DFT results

LDA gives ZrRh3Ge2 (space group P63/mmc) a N(E) within ~0.4 eV of EF of 0.371 states/eV per atom.